Simulation summary

Q: What does PBEsol+DMFT at 600 K with a fixed double counting give for Pd2V4Mg (I4/mmm) (double counting: fixed, bands: pbesol, kelvin: 600)?
A: The magnetic ions' share of the states at the poorer edge of the gap by DMFT, taken as 0 if there is no gap or a wide band sets it is 0.00 % and the electronic heat capacity coefficient by DMFT is 19.6 mJ/(mol K²).

Task: estimate the r2SCAN result for Mn3Ti2Si (P63/mmc).
Answer: cohesive energy 4.33 eV/atom, states at Fermi level 0.60 per eV per atom, unenhanced Sommerfeld coefficient 8.40 mJ/(mol K²) and density 5.92 g/cm³

Q: What does PBEsol+DMFT give for TaTi2Ge3 (Pmmm)?
A: The electronic heat capacity coefficient γ is 12.576 mJ/(mol K²).

Task: estimate the PBEsol+DMFT result for Ni3Sb (P63/mmc).
Answer: electronic heat capacity coefficient γ 11.944 mJ/(mol K²)

Task: estimate the r2SCAN result for Ba2Sr2Pd (P4/mmm).
Answer: energy above hull 29 meV/atom, cohesive energy 2.62 eV/atom, states at Fermi level 0.78 per eV per atom, unenhanced Sommerfeld coefficient 9.15 mJ/(mol K²) and density 3.69 g/cm³

Q: What does r2SCAN give for AlPd6Fe3 (P21/m)?
A: The energy above hull is 41 meV/atom, the cohesive energy is 4.52 eV/atom, the states at Fermi level is 0.44 per eV per atom, the unenhanced Sommerfeld coefficient is 10.5 mJ/(mol K²) and the density is 9.79 g/cm³.

Q: What does r2SCAN give for AgNi2Sc6 (Immm)?
A: The energy above hull is 29 meV/atom, the cohesive energy is 4.32 eV/atom, the states at Fermi level is 1.09 per eV per atom, the unenhanced Sommerfeld coefficient is 23.13 mJ/(mol K²) and the density is 4.60 g/cm³.

Task: estimate the r2SCAN result for PdCo3Sb12 (R-3).
Answer: energy above hull 15 meV/atom, cohesive energy 3.21 eV/atom, states at Fermi level 0.27 per eV per atom, unenhanced Sommerfeld coefficient 10.2 mJ/(mol K²), density 7.51 g/cm³ and formation energy with spin-orbit coupling -0.152 eV/atom

Q: What does r2SCAN give for Sn6Co4Mg (I-42m)?
A: The energy above hull is 52 meV/atom, the cohesive energy is 3.64 eV/atom, the states at Fermi level is 0.42 per eV per atom, the unenhanced Sommerfeld coefficient is 10.8 mJ/(mol K²), the density is 7.99 g/cm³ and the formation energy with spin-orbit coupling is 0.018 eV/atom.

Task: estimate the r2SCAN result for MnCu3Zn12 (P4/mmm).
Answer: energy above hull 32 meV/atom, cohesive energy 2.10 eV/atom, states at Fermi level 0.26 per eV per atom, unenhanced Sommerfeld coefficient 9.9 mJ/(mol K²) and density 8.04 g/cm³

Q: What does r2SCAN give for Sc6Fe2Ru (Immm)?
A: The energy above hull is 85 meV/atom, the cohesive energy is 4.56 eV/atom, the states at Fermi level is 0.67 per eV per atom, the unenhanced Sommerfeld coefficient is 14.22 mJ/(mol K²) and the density is 4.58 g/cm³.

Task: estimate the r2SCAN result for ordered CaMg0.5Zn1.5Al2 (P-4m2).
Answer: energy above hull 58 meV/atom, cohesive energy 2.72 eV/atom, states at Fermi level 0.37 per eV per atom, unenhanced Sommerfeld coefficient 4.35 mJ/(mol K²) and density 3.37 g/cm³